Computed values

## NbSe2Cl2 (P-1)
HSE06+D3 results
cell volume: 239.6 Å³
number of formula units Z: 2
volume per atom: 23.96 Å³

## Cu3C (P6_322)
hybrid DFT (HSE06) results
cell volume: 90.99 Å³
number of atoms in the cell: 8

## Sn9Ag8ReMg6Sc3 (Imm2)
DFT (r2SCAN) results
cell volume (54 atoms): 1226 Å³
volume per atom: 22.71 Å³

## Mn5O8 (C2/m)
DFT (PBE) results
cell volume (26 atoms): 272.7 Å³